Simulation summary

## Zn5HgS4Te2 in R3
DFT-LDA results
volume of the conventional unit cell (hexagonal axes): 792.2 Å³
number of atoms in the cell: 36

## InGaN2 in P3m1
PBEsol+D3 results
volume of the conventional unit cell: 53.71 Å³
number of atoms in the cell: 4